Computed values

r2SCAN+U+rVV10 run on CsCuMnCl5 (space group C2/c) finished: 5p orbital population per Cs atom (occupied states) = 6.0, centroid of the occupied Cs 5p PDOS (E_VBM = 0) = -6.51 eV, 3d orbital population per Cu atom (occupied states) = 9.4, centroid of the occupied Cu 3d PDOS (E_VBM = 0) = -2.23 eV, 3d orbital population per Mn atom (occupied states) = 5.2, centroid of the occupied Mn 3d PDOS (E_VBM = 0) = -3.31 eV
r2SCAN meta-GGA run on TaNb2B6 (space group P6/mmm) finished: 5d orbital population per Ta atom (occupied states) = 3.9, centre of gravity of the occupied Ta 5d states with respect to the Fermi energy = -5.06 eV, 4d orbital population per Nb atom (occupied states) = 4.1, centre of gravity of the occupied Nb 4d states with respect to the Fermi energy = -4.53 eV, 2p orbital population per B atom (occupied states) = 2.5, centre of gravity of the occupied B 2p states with respect to the Fermi energy = -6.43 eV